When tetragonal HfMg2Sc5 (space group I4/mmm) is calculated with r2SCAN meta-GGA, the volume of the unit cell is 380.8 Å³ and the number of formula units Z is 2.
We ran r2SCAN meta-GGA on hexagonal MoLiB4 (space group P6/mmm) and found that its unit cell volume is 53.28 Å³, its number of formula units Z is 1 and its volume per atom is 8.880 Å³.
When LiNbO3 (space group R3m) is calculated with DFT (PBE), the conventional cell volume (hexagonal axes) is 190.7 Å³ and the number of atoms in the cell is 15.
We ran r2SCAN meta-GGA on orthorhombic Nb3InO6 (space group Cmcm) and found that its conventional cell volume (40 atoms) is 636.0 Å³.
When TlPd3O4 (space group Fm-3m) is calculated with r2SCAN meta-GGA, the cell volume (Z = 8) is 890.2 Å³.
We ran r2SCAN meta-GGA on tetragonal InCo2Mg (space group P4/mmm) and found that its conventional cell volume (4 atoms) is 55.89 Å³ and its volume per atom is 13.97 Å³.
When cubic Ni3ZnO4 (space group Pm-3m) is calculated with PET-OMat-S (machine-learned potential) (remark: not the ground state), the unit cell volume is 77.20 Å³ and the number of atoms in the cell is 8.
When orthorhombic CrCuO4 (space group Cmcm) is calculated with r2SCAN meta-GGA (remark: doubtful: this method may have relaxed the cell to another structure than the given one), the cell volume (24 atoms) is 278.8 Å³.
We ran DFT (PBEsol) on tetragonal NiCdCl4 (space group I-4) and found that its cell volume is 318.0 Å³ and its number of formula units Z is 2.
When trigonal Pt3V2SSe9 (space group P3m1) is calculated with PBE+D3(BJ), the unit cell volume (15 atoms) is 297.3 Å³.
When monoclinic Zn5Pd (space group P2/m) is calculated with r2SCAN+SOC, the unit cell volume is 83.25 Å³ and the number of formula units Z is 1.
We ran r2SCAN+D4 on monoclinic SbBr3 (space group C2/m) and found that its cell volume V is 547.3 Å³ and its number of formula units Z is 4.